## MgHgTe2 (R3m)
r2SCAN+rVV10 results
isochoric heat capacity (50 K): 49.6 J/(mol K)
isochoric heat capacity (100 K): 75.2 J/(mol K)
isochoric heat capacity (200 K): 91.6 J/(mol K)
isochoric heat capacity (298 K): 96.0 J/(mol K)
isochoric heat capacity (600 K): 98.8 J/(mol K)
isochoric heat capacity (1000 K): 99.6 J/(mol K)

## monoclinic Sc6CN2S3 (C2/m)
r²SCAN results
energy above hull: 29 meV/atom
cohesive energy: 6.13 eV/atom
states at Fermi level: 0.29 per eV per atom
unenhanced Sommerfeld coefficient: 8.3 mJ/(mol K²)
density: 3.85 g/cm³

## tetragonal Al3Ga4Sr (P4/mmm)
r²SCAN results
energy above hull: 87 meV/atom
cohesive energy: 3.20 eV/atom
states at Fermi level: 0.27 per eV per atom
unenhanced Sommerfeld coefficient: 5.12 mJ/(mol K²)
density: 4.46 g/cm³

## monoclinic V2KTeO8 (C2/m)
r²SCAN results
energy above hull: 53 meV/atom
cohesive energy: 4.97 eV/atom
states at Fermi level: 0.20 per eV per atom
unenhanced Sommerfeld coefficient: 5.6 mJ/(mol K²)
density: 3.42 g/cm³
formation energy with spin-orbit coupling: -2.034 eV/atom

## Heusler AlHfPd2
r²SCAN results
vibrational entropy (50 K): 28.0 J/(mol K)
vibrational entropy (100 K): 68.0 J/(mol K)
vibrational entropy (200 K): 125.6 J/(mol K)
vibrational entropy (298 K): 162.8 J/(mol K)
vibrational entropy (600 K): 231.2 J/(mol K)
vibrational entropy (1000 K): 281.6 J/(mol K)

## monoclinic ZnCsH3 (P2_1/c)
r²SCAN results
vibrational entropy (50 K): 30.0 J/(mol K)
vibrational entropy (100 K): 59.0 J/(mol K)
vibrational entropy (200 K): 96.5 J/(mol K)
vibrational entropy (298 K): 124.0 J/(mol K)
vibrational entropy (600 K): 185.0 J/(mol K)
vibrational entropy (1000 K): 240.0 J/(mol K)

## Fe-Y-Co-B metallic glass (10 at.% Y, 8 at.% Co and 6 at.% B, balance Fe)
r²SCAN results
remark: a learned potential made the glass
vibrational entropy at 300 K: 3.61 k_B per atom
zero-point energy: 37.5 meV/atom

## orthorhombic Ba2Ge2Se5 (Pnma)
r2SCAN+rVV10 results
isochoric heat capacity (50 K): 104.4 J/(mol K)
isochoric heat capacity (100 K): 169.2 J/(mol K)
isochoric heat capacity (200 K): 206.1 J/(mol K)
isochoric heat capacity (298 K): 216.0 J/(mol K)
isochoric heat capacity (600 K): 222.3 J/(mol K)
isochoric heat capacity (1000 K): 224.1 J/(mol K)

## Zr3C2N (P-3m1)
r²SCAN results
energy above hull: 2 meV/atom
cohesive energy: 7.55 eV/atom
states at Fermi level: 0.17 per eV per atom
unenhanced Sommerfeld coefficient: 2.40 mJ/(mol K²)
density: 6.76 g/cm³

## rhombohedral Al4Ta2C5 (R-3m)
r2SCAN+DMFT at 600 K with a fixed double counting results
magnetic ions' share of the states at the poorer edge of the gap by DMFT, taken as 0 if there is no gap or a wide band sets it: 0.00 %
electronic heat capacity coefficient by DMFT: 3.69 mJ/(mol K²)

## tetragonal VYGe (001) surface (P4/nmm), 7.6 Å film
PBEsol+DMFT results
electronic heat capacity coefficient γ: 10.392 mJ/(mol K²)

## Sc2PtPdGa4 (Amm2), (010) surface, 8.4 Å film
PBEsol+DMFT results
electronic heat capacity coefficient γ: 8.720 mJ/(mol K²)

## cubic RuCoFeGe (F-43m)
r²SCAN results
energy above hull: 47 meV/atom
cohesive energy: 5.09 eV/atom
states at Fermi level: 0.22 per eV per atom
unenhanced Sommerfeld coefficient: 2.12 mJ/(mol K²)
density: 9.57 g/cm³

## orthorhombic MoB
r2SCAN, quasi-harmonic to first order, at constant pressure, with the electrons' part, if any results
heat capacity at constant pressure at 300 K by r2SCAN: 37.8 J/(mol K)
measured: MoB (phase not stated): heat capacity = 39.42 J/(mol K) (298.16 K)

## Heusler InAu2Tm (Fm-3m)
r²SCAN results
remark: 4f levels left out
energy above hull: 0.0 meV/atom
states at Fermi level: 0.39 per eV per atom
unenhanced Sommerfeld coefficient: 3.64 mJ/(mol K²)
density: 13.83 g/cm³
formation energy with spin-orbit coupling: -0.782 eV/atom

## trigonal LaGeSbO6 (P312)
r²SCAN results
isochoric heat capacity (50 K): 26.1 J/(mol K)
isochoric heat capacity (100 K): 65.7 J/(mol K)
isochoric heat capacity (200 K): 128.7 J/(mol K)
isochoric heat capacity (298 K): 166.5 J/(mol K)
isochoric heat capacity (600 K): 206.1 J/(mol K)
isochoric heat capacity (1000 K): 217.8 J/(mol K)

## orthorhombic NbO5P (Pna2_1)
r²SCAN results
isochoric heat capacity (50 K): 17.5 J/(mol K)
isochoric heat capacity (100 K): 46.9 J/(mol K)
isochoric heat capacity (200 K): 91.0 J/(mol K)
isochoric heat capacity (298 K): 116.2 J/(mol K)
isochoric heat capacity (600 K): 151.9 J/(mol K)
isochoric heat capacity (1000 K): 165.2 J/(mol K)

## YSc2AuC (P4/mmm)
r²SCAN results
energy above hull: 57 meV/atom
cohesive energy: 5.32 eV/atom
states at Fermi level: 0.57 per eV per atom
unenhanced Sommerfeld coefficient: 6.70 mJ/(mol K²)
density: 6.61 g/cm³
formation energy with spin-orbit coupling: -0.691 eV/atom

## orthorhombic Nd2Li2Ge3 (Cmcm)
r²SCAN results
energy above hull: 0.0 meV/atom
states at Fermi level: 0.17 per eV per atom
unenhanced Sommerfeld coefficient: 2.73 mJ/(mol K²)
density: 6.00 g/cm³

## D019 InNi3 (0001) surface, 8.3 Å film
PBEsol+DMFT results
electronic heat capacity coefficient γ: 52.08 mJ/(mol K²)

## orthorhombic InBe2SbN4 (Pmn2_1)
r2SCAN, harmonic, at constant volume results
harmonic heat capacity at 298 K by r2SCAN: 131.2 J/(mol K)

## orthorhombic NbZrSi (Ima2)
PBEsol+DMFT results
electronic heat capacity coefficient γ: 4.845 mJ/(mol K²)

## orthorhombic Co2N (Pnnm)
PBEsol+DMFT results
electronic heat capacity coefficient γ: 14.622 mJ/(mol K²)

## orthorhombic Co2YGe4 (Pnma)
r²SCAN results
energy above hull: 67 meV/atom
cohesive energy: 4.49 eV/atom
states at Fermi level: 0.29 per eV per atom
unenhanced Sommerfeld coefficient: 4.83 mJ/(mol K²)
density: 7.60 g/cm³